Calculated properties

[PET-OMat-S (machine-learned potential)] rock-salt ScS, K_Sc defect, on 1 of 16 sublattice sites: substitution energy = 1.65 eV
[r2SCAN meta-GGA] CaMgGa2 (Fm-3m), In_Mg defect, on 1 of 8 sublattice sites: substitution energy = 0.33 eV
[r2SCAN meta-GGA] Mo3VS3Se5 (P3m1), Fe substituting for Mo (site 1 of 3), 1 in 9 (remark: doubtful: it includes the strain energy of another functional's geometry): substitution energy = 3.10 eV
[r2SCAN meta-GGA] ScAgV2O7 (C2), Mo_V defect, on 1 of 6 sublattice sites: substitution energy = 2.46 eV
[r²SCAN+rVV10] Zr3Ti2Sb3 (P6_3/mcm), vanadium-on-titanium substitution, on 1 of 8 sublattice sites: substitution energy = 0.95 eV
[r2SCAN meta-GGA] MgTl2SiSe4 (I-42m), As_Se defect, on 1 of 16 sublattice sites: substitution energy = 2.23 eV
[HSE06 hybrid DFT] La13Zn2 (P-1), Cd substituting for Zn, 1 in 4 (remark: doubtful: it includes the strain energy of another functional's geometry): substitution energy = -0.12 eV
[HSE06 hybrid DFT] Ba2HfNbO6 (I4/mmm), F_O defect, on 1 of 18 sublattice sites (remark: doubtful: the cell isn't fully relaxed): substitution energy = 1.07 eV
[DFT (PBEsol)] La3CSb (P6_3/mmc), Bi_Sb defect, on 1 of 6 sublattice sites: substitution energy = 0.31 eV
[PET-OMat-S (machine-learned potential)] Zr2Ti3NbN6 (P3m1), Hf_Zr defect (site 1 of 2), on 1 of 8 sublattice sites: substitution energy = -0.16 eV
[DFT-LDA] δ-Sb2Te, P_Te defect (6-fold site), on 1 of 12 sublattice sites (remark: doubtful: it includes the strain energy of another functional's geometry): substitution energy = 0.88 eV
[BEEF-vdW] Ca2Pt2Ga (P-1), Al_Ga defect, on 1 of 6 sublattice sites (remark: doubtful: it includes the strain energy of another functional's geometry): substitution energy = -0.20 eV
[SevenNet-0 (machine-learned potential)] A15 Cr3Ge, Ag_Cr defect, on 1 of 24 sublattice sites: substitution energy = 2.42 eV
[HSE06 hybrid DFT] Pb4Sn2S3Te3 (P3m1), Li_Sn defect (next to 3 S and 3 Te), on 1 of 6 sublattice sites (remark: doubtful: it includes the strain energy of another functional's geometry): substitution energy = -1.13 eV
[DFT (PBEsol)] Sr3Cu2Ga7 (C2/m), Zn_Cu defect, on 1 of 6 sublattice sites: substitution energy = 0.01 eV
[HSE06 hybrid DFT] Ca2RuIr3Si4 (P-4m2), Fe_Ru defect, on 1 of 4 sublattice sites: substitution energy = 2.43 eV